According to HSE06+SOC, conduction-band electrons in BaSr₂Ti₂O₇ [I4/mmm, #139] has a thermoelectric power (TEP) at 300 K with doping of 1e+18 per cubic centimetre of -526 μV K⁻¹, a thermoelectric power (TEP) at 300 K with doping of 1e+19 per cubic centimetre of -329 μV K⁻¹, a thermoelectric power (TEP) at 300 K with doping of 1e+20 per cubic centimetre of -147 μV K⁻¹ and a thermoelectric power (TEP) at 300 K with doping of 1e+21 per cubic centimetre of -26 μV K⁻¹.

At the r2SCAN+D3(BJ)-ATM level, SrSiF₆ [R3̄, #148] shows a lowest optical-branch frequency at the BZ center (negative for an imaginary mode) of 108.5 cm-1, a direction-averaged optical dielectric constant of 1.968, a zero-frequency electronic refractive index (directional average) of 1.403 and a signed birefringence (nε − nω) of 0.004.

At the r2SCAN level, Ca₂Pd₆Ge [R3̄m, #166] shows a V/N of 18 A^3/atom.

According to r2SCAN, Ba₂CuGa₃ [Pmm2, #25] has an elastic modulus c11 of 81.4 GPa, an elastic modulus c12 of 20.5 GPa, an elastic modulus c13 of 27.1 GPa, an elastic modulus c22 of 63.9 GPa, an elastic modulus c23 of 28.3 GPa and an elastic modulus c33 of 74.6 GPa.

According to HSE06+SOC, conduction-band electrons in Cu₂Al₂Te₃Se [C2, #5] has a peak relaxation-time-normalized power factor at 300 K of 9.8 ×10¹⁰ W/(m K² s), a peak relaxation-time-normalized power factor at 600 K of 34 ×10¹⁰ W/(m K² s) and a peak relaxation-time-normalized power factor at 900 K of 63 ×10¹⁰ W/(m K² s).

According to r2SCAN, Mg₃In₈ [C2/m, #12] (remark: metallic, and in good metals electrons carry most of the heat) has a ratio of bulk modulus to shear modulus of 4.75, a longitudinal speed of sound of 3.05 km/s, a shear wave velocity of 1.24 km/s, a Debye sound velocity vD of 1.40 km/s, a Debye characteristic temperature of 144 K and a minimum lattice thermal conductivity κ_min of 0.37 W/(m·K).

At the HSE06 level, In_Au in AuInS [P2₁/c, #14] shows a (2+/+) charge transition level above the VBM of 0.94 eV, a (2+/+) charge transition level below the CBM of 0.45 eV, a (+/0) charge transition level above the VBM of 0.99 eV and a (+/0) charge transition level below the CBM of 0.39 eV.

According to r2SCAN, La₅Al₃Ti₃O₁₈ [P1̄, #2] has a net spin moment of 0.0 Bohr magnetons per atom.

At the r2SCAN+rVV10 level, Rb2TcCl6 [I4/mmm] shows a minimum Tc–Cl interatomic distance of 2.36 Å and a minimum Rb–Cl interatomic distance of 3.49 Å.

According to vdW-DF-cx, ZnCrSi₄O₁₀ [P4/ncc, #130] has a net spin moment of 0.2 Bohr magnetons per atom.

At the r2SCAN level, Al₅O₃N₃ [Pmm2, #25] shows a modulus of elasticity in shear of 70.6 GPa, an E of 180 GPa, a Poisson coefficient of 0.28, a D_calc of 3.01 g/cm³, a hydrostatic bulk modulus of 132 GPa and a universal anisotropy index A^U of 2.4.

At the r2SCAN level, Va_O⁰ in Ca₄Ti₃O₁₀ [Pbca, #61] (O-rich chemical potential, lattice site 8c, frac. coords. [0.07, 0.52, 0.57]) shows a ΔEf without atomic relaxation of 6.59 eV and a ΔM_net of 0.1 μB.

At the r2SCAN level, La₃Au₄Sn₂ [C2/m, #12] shows a V/N of 26 A^3/atom.

According to optB86b-vdW, a 2D form of Mg₂SeI₂ [P3̄m1, #164] (2-layer stack) has a cleaving energy of 0.3 J m-2.

At the HSE06 level, PtSe2 [Cmcm] shows a calculated electronic band gap Eg with SOC included of 0.00 eV. Experimentally, PtSe2 (1T, P-3m1) has a band gap of 0.62 eV (film, bilayer, scanning tunneling spectroscopy).

According to HSE06, Ge₂ZrTiO₆ [Pm, #6] (fixed Ge₂HfZrO₆ cell) has a calculated min. direct gap of 3.722 eV.